monoclinic SnPtS4 in #12 was studied in PBE+D3(BJ), where its cell volume equals 245.3 Å³, its number of atoms in the cell equals 12 and its volume per atom equals 20.44 Å³. orthorhombic MgZn5S6 in #21 was studied in PET-OMAD-S+D3(BJ) (machine-learned potential), where its volume of the conventional unit cell equals 460.5 Å³ and its number of atoms in the cell equals 24. Within r2SCAN, hexagonal MgZrTe2 in #194 is found to have a volume of the unit cell (8 atoms) of 202.6 Å³ and a volume per atom of 25.33 Å³. Within r2SCAN+rVV10, orthorhombic BaZn2Sb2 in #62 is found to have a unit cell volume (20 atoms) of 547.6 Å³ and a volume per atom of 27.38 Å³. Within MACE-MPA-0+D3(BJ) (machine-learned potential), Ag2InAlO4 in P-6m2 is found to have a unit-cell volume of 207.5 Å³ and a number of formula units Z of 2. Within PBEsol, orthorhombic RuCoAl in #63 is found to have a cell volume V of 150.0 Å³ and a number of formula units Z of 4. Within r2SCAN, CdInAlTe4 in Pc is found to have a cell volume V of 489.4 Å³ and a number of atoms in the cell of 14. tetragonal Li2MgPb3 in #123 was studied in r2SCAN, where its volume of the conventional unit cell equals 280.9 Å³, its number of atoms in the cell equals 12 and its volume per atom equals 23.41 Å³. Within r2SCAN, monoclinic Li5BiO in #14 is found to have a unit-cell volume (Z = 8) of 855.7 Å³. Within HSE06, tetragonal PtCu4 in #87 is found to have a unit cell volume (10 atoms) of 127.0 Å³. Within HISS, LuAuP2 in P4/nmm is found to have a unit-cell volume of 143.8 Å³ and a number of atoms in the cell of 8. monoclinic Tl2Ti2O7 in #12 was studied in r2SCAN, where its volume of the unit cell (Z = 2) equals 322.6 Å³. Within r2SCAN+rVV10, CaLaBi6 in P4/mmm is found to have a volume of the conventional unit cell (Z = 1) of 244.0 Å³. Within SevenNet-l3i5 (machine-learned potential), AuInAl in F-43m is found to have a cell volume V of 261.8 Å³ and a number of formula units Z of 4. Within PBEsol, orthorhombic Sc6TeSe in #38 is found to have a unit cell volume of 346.4 Å³ and a number of formula units Z of 2. Within r2SCAN+rVV10, 6H hexagonal perovskite rubidium magnesium chloride is found to have a cell volume V of 750.3 Å³ and a number of formula units Z of 6. HfTiO4 in Pmma was studied in r2SCAN, where its unit cell volume equals 152.5 Å³ and its number of atoms in the cell equals 12. orthorhombic Ag2BaSiSe4 in #23 was studied in r2SCAN, where its unit cell volume (16 atoms) equals 424.2 Å³. Within MS2, NaMgF3 in Pnma is found to have a unit cell volume (Z = 4) of 222.2 Å³. Within r2SCAN+U, monoclinic Lu7BiMo4O24 in #3 is found to have a cell volume V of 434.9 Å³ and a number of atoms in the cell of 36. Within BEEF-vdW, hexagonal ZnNb2B6 in #191 is found to have a cell volume V (9 atoms) of 82.79 Å³. orthorhombic BaMo2O4 in #74 was studied in r2SCAN0 (remark: doubtful: it relaxed to a cell whose proportions differ from the given one's by over 8%), where its volume of the unit cell equals 408.8 Å³, its number of formula units Z equals 4 and its volume per atom equals 14.60 Å³. Within SevenNet-l3i5 (machine-learned potential), monoclinic CdZnW2O8 in #3 is found to have a volume of the conventional unit cell of 149.3 Å³ and a number of atoms in the cell of 12. Within r2SCAN+rVV10, rhombohedral Cs2Re2S5 in #167 is found to have a cell volume V (hexagonal axes) of 4646 Å³ and a number of formula units Z of 18.